DFT results

Ba2CaO4Zn (#65)
functional: r2SCAN
mean distance from Ba to its 6 nearest neighbours: 2.670 Å